DFT results

HSE12s run on KAgSe (space group Cmcm) finished: lowest optical-branch frequency at the BZ center (negative for an imaginary mode) = 44.57 cm^-1
PET-OMat-S (machine-learned potential) run on K3InBr4 (space group I4/mmm) finished: lowest optical-branch frequency at the BZ center (negative for an imaginary mode) = 19.21 cm^-1
PET-OMat-S (machine-learned potential) run on sodium trisulfide (space group Fdd2) finished: lowest optical-branch frequency at the BZ center (negative for an imaginary mode) = 23.98 cm^-1
PBEsol run on NaSbSe2 (space group R-3m) finished: lowest optical-branch frequency at the BZ center (negative for an imaginary mode) = 76.18 cm^-1
HSE06 run on Ir2CuGa (space group Fm-3m) finished: lowest optical-branch frequency at the BZ center (negative for an imaginary mode) = 129.0 cm^-1
HSE06 run on L10 VIr (space group P4/mmm) finished: lowest optical-branch frequency at the BZ center (negative for an imaginary mode) = 179.4 cm^-1
PBEsol run on TaW2Mo (space group Immm), at p = 8 GPa finished: lowest optical-branch frequency at the BZ center (negative for an imaginary mode) = 157.2 cm^-1
LDA run on Pb3S2Se (space group Immm) finished: lowest optical-branch frequency at the BZ center (negative for an imaginary mode) = 23.71 cm^-1
rVV10 run on MgSnS3 (space group R-3) finished: lowest optical-branch frequency at the BZ center (negative for an imaginary mode) = 75.67 cm^-1
PBEsol run on TaPd2Pt (space group P4/mmm), in the VPd2Pt lattice finished: lowest optical-branch frequency at the BZ center (negative for an imaginary mode) = 126.9 cm^-1
PET-OMat-S (machine-learned potential) run on CoCr2TiSe6 (space group R3) finished: lowest optical-branch frequency at the BZ center (negative for an imaginary mode) = 86.89 cm^-1
r²SCAN run on AgCd2GaTe4 (space group I-42m), biaxially strained by -0.5% in the (001) plane finished: lowest optical-branch frequency at the BZ center (negative for an imaginary mode) = 32.25 cm^-1
PBEsol run on CoPt2Pd (space group P4/mmm) finished: lowest optical-branch frequency at the BZ center (negative for an imaginary mode) = 86.90 cm^-1
MACE-MPA-0+D3(BJ) (machine-learned potential) run on lanthanum dititanate (space group C2/m) finished: lowest optical-branch frequency at the BZ center (negative for an imaginary mode) = 70.10 cm^-1
HSE06 run on Y2NBi (space group P4/nmm), biaxially strained by -1% in the (110) plane finished: lowest optical-branch frequency at the BZ center (negative for an imaginary mode) = 51.08 cm^-1
Tersoff (force field) run on wurtzite gallium(III) nitride, biaxially strained by +1% in the (10-10) plane finished: lowest optical-branch frequency at the BZ center (negative for an imaginary mode) = 154.2 cm^-1
r²SCAN run on CaLaLuZn (space group I4/mmm) finished: lowest optical-branch frequency at the BZ center (negative for an imaginary mode) = 52.53 cm^-1
PBEsol run on La2InSi (space group P4/mmm) finished: lowest optical-branch frequency at the BZ center (negative for an imaginary mode) = 66.52 cm^-1
SevenNet-0 (machine-learned potential) run on ZnMoF6 (space group R-3) finished: lowest optical-branch frequency at the BZ center (negative for an imaginary mode) = -171.0 cm^-1
PBEsol run on NbSiP (space group P4/nmm) finished: lowest optical-branch frequency at the BZ center (negative for an imaginary mode) = 107.5 cm^-1
MACE-MPA-0 (machine-learned potential) run on MoNi (space group Pmma), in the MoPt lattice finished: lowest optical-branch frequency at the BZ center (negative for an imaginary mode) = 23.90 cm^-1
MACE-MPA-0 (machine-learned potential) run on Cd3Mg3S5Te (space group P3m1) finished: lowest optical-branch frequency at the BZ center (negative for an imaginary mode) = 22.43 cm^-1
r²SCAN run on bismuth niobate (space group P2/c), in the InNbO4 lattice finished: lowest optical-branch frequency at the BZ center (negative for an imaginary mode) = 84.97 cm^-1
HSE06 run on Cd6Te5Se (space group Cm) finished: lowest optical-branch frequency at the BZ center (negative for an imaginary mode) = 28.46 cm^-1
r²SCAN run on MgZn2S2Se (space group Imm2) finished: lowest optical-branch frequency at the BZ center (negative for an imaginary mode) = 75.36 cm^-1, mean phonon thermal conductivity κph at a temperature of 300 K = 14.47 W/(m·K), κl,avg (300 K, no isotope scattering) = 15.16 W/(m·K)
HSEsol run on NbCu2 (space group I4/mmm) finished: lowest optical-branch frequency at the BZ center (negative for an imaginary mode) = 158.6 cm^-1
PBEsol run on Au2HgSiS3Te (space group Cm), biaxially strained by +0.75% in the (001) plane finished: lowest optical-branch frequency at the BZ center (negative for an imaginary mode) = 10.38 cm^-1
PET-OMat-S+D3(BJ) (machine-learned potential) run on In2SSeTe (space group Pm) finished: lowest optical-branch frequency at the BZ center (negative for an imaginary mode) = 29.14 cm^-1
HSE06 run on Sc3AgAl2 (space group P4/mmm) finished: lowest optical-branch frequency at the BZ center (negative for an imaginary mode) = 88.96 cm^-1
MACE-MPA-0 (machine-learned potential) run on TiV5Sb2 (space group P-4m2) finished: lowest optical-branch frequency at the BZ center (negative for an imaginary mode) = 80.42 cm^-1
PET-MAD-S 1.6 (machine-learned potential) run on In2B5N6P (space group R3m), in the Ga2B5N6P lattice finished: lowest optical-branch frequency at the BZ center (negative for an imaginary mode) = -29.14 cm^-1
PBEsol run on ordered Cd0.2Hg0.8Se0.2Te0.8 (space group R3m), biaxially strained by +1.5% in the (11-20) plane finished: lowest optical-branch frequency at the BZ center (negative for an imaginary mode) = 17.50 cm^-1